First-principles data

When tetragonal Th2OsPt3Si4 (P-4m2) is calculated with DFT-r2SCAN, the mean interband ε″ (800–2500 nm) is 16.
When orthorhombic Ti2Rh5Pt (Pbam) is calculated with DFT-r2SCAN, the mean interband ε″ (800–2500 nm) is 37.
We ran DFT-r2SCAN on tetragonal Mn2RhAuN (P4/mmm) and found that its mean interband ε″ (800–2500 nm) is 23.
When CrAu8 (I4/mmm) is calculated with DFT-r2SCAN, the mean interband ε″ (800–2500 nm) is 46.
When Sc6SnSi2Se3 (C2/m) is calculated with DFT-r2SCAN, the mean interband ε″ (800–2500 nm) is 18.
When orthorhombic ZrW2B4 (Immm) is calculated with DFT-r2SCAN, the mean interband ε″ (800–2500 nm) is 43.
When rhombohedral TaV3Ru4 (R-3m) is calculated with DFT-r2SCAN, the mean interband ε″ (800–2500 nm) is 52.
When ZrTi3Ru2 (P4/mmm) is calculated with DFT-r2SCAN, the mean interband ε″ (800–2500 nm) is 40.